DFT results

crystal & symmetry & method & remark & ratio of largest to smallest principal lattice thermal conductivity at 300 K from the phonon Boltzmann equation at the HSE06 level & HSE06 lattice thermal conductivity along the least conductive direction at 300 K [W/(m K)] & average lattice thermal conductivity at 300 K from the Boltzmann transport equation (HSE06) [W/(m K)] \\
\hline
SrGd$_2$O$_4$ & #62 & Boltzmann equation in the hybrid HSE06 & without scattering by spins & 2.43 & 1.66 & 2.51 \\
La3MoO6 & R-3 & Boltzmann equation in the hybrid HSE06 & without scattering by spins & 1.48 & 4.94 & 6.52 \\